First-principles data

According to DFT-LDA, MoCo4Al3 [P4/mmm] has a theoretical bandgap of 0.00 eV.
At the r²SCAN level, Zr4MnFe3 [P4/mmm] shows a theoretical bandgap of 0.00 eV.
As measured, InGaO3 (β-Ga2O3 type, C2/m) has a band gap of 3.3 eV (approximate). At the HSE level, InGaO3 II shows a theoretical bandgap of 3.31 eV.
According to HSE, Mn2AlInN [P4/mmm] has a theoretical bandgap of 0.00 eV.
According to r²SCAN, Ir2AuZn4 [Cmmm] has a theoretical bandgap of 0.00 eV.
According to GGA-PBEsol, CuHg2GaSe4 [Cm] has a theoretical bandgap of 0.00 eV.
According to HSE, Sr2RuS4 [I4/mmm] (at 4 GPa) has a theoretical bandgap of 0.00 eV.
Experimentally, CeO2 (Fm-3m) has a band gap of 3.2 eV (cubic). At the HSE level, ceria (CeO2) [Fm-3m] shows a theoretical bandgap of 3.60 eV.
According to GGA-PBEsol, ZnC4H4Se3S [P1] has a theoretical bandgap of 1.80 eV.
According to HSE, ordered Hf0.5Ti0.5Ni3 [Cmmm] has a theoretical bandgap of 0.00 eV.
According to HSE, BaYScO4 [Pnma] has a theoretical bandgap of 5.28 eV.
According to HSE, K2HgSiS4 [C2] has a theoretical bandgap of 3.22 eV.
According to MS2, Li3Ga [Fm-3m] ((110) in-plane biaxial strain of -1.2%) has a theoretical bandgap of 0.00 eV.
At the HSE level, a randomly mixed alloy of Te1.111Si1.889N4 [P63/m] (remark: The cell didn't keep the structure that is given, since its atoms moved up to 1.8 Å from their sites, so its values are those of a distorted form) shows a theoretical bandgap of 2.05 eV.
At the HSE level, TiIr4Zn2Sn [P4/mmm] shows a theoretical bandgap of 0.00 eV.
At the r2SCAN+U+rVV10 level, CaNiO3 [R-3] shows a theoretical bandgap of 1.75 eV.